Simulation summary

Calculations on BaNiF4 (Cmc21) with BLYP yield a m_spin(Ni) of 1.59 μ_B. Experiment gives it an ordered moment of 2 μB (for Ni, approximate; moments along b axis).